DFT results

* Hg<sub>2</sub>CaB<sub>6</sub>O<sub>12</sub> (No. 5): hybrid DFT (HSE06) static relative permittivity 5.7
* ordered Ga<sub>0.5</sub>Al<sub>0.5</sub>As (No. 156): DFT (PBE) (remark: doubtful) static relative permittivity 14.6
* WOI<sub>3</sub> (No. 71): DFT (r2SCAN) static relative permittivity 17.4
* WMoS4 (P-6m2), +2.4% uniaxial strain along [11-20], other dimensions held: PBE+D3(BJ) static relative permittivity 12.3